DFT results

formula & space group & functional & result \\
\hline
CsInVBr$_{6}$ & P312 & r²SCAN+U+rVV10 & average partial charge on cesium by Bader partitioning 0.88 e; average partial charge on indium by Bader partitioning 1.53 e; average partial charge on vanadium by Bader partitioning 1.37 e; average partial charge on bromine by Bader partitioning -0.63 e \\
Y$_{2}$NbRu$_{5}$Si$_{2}$ & P4/mbm & r²SCAN & average partial charge on yttrium by Bader partitioning 1.68 e; average partial charge on niobium by Bader partitioning 1.19 e; average partial charge on ruthenium by Bader partitioning -1.09 e; average partial charge on silicon by Bader partitioning 0.45 e \\
CaMn$_{4}$In$_{8}$ & I4/mmm & r²SCAN & average partial charge on calcium by Bader partitioning 1.36 e; average partial charge on manganese by Bader partitioning 0.29 e; average partial charge on indium by Bader partitioning -0.31 e \\
PuSb4O12 & Im-3 & r²SCAN+U & average partial charge on plutonium by Bader partitioning 2.48 e; average partial charge on antimony by Bader partitioning 3.16 e; average partial charge on oxygen by Bader partitioning -1.26 e \\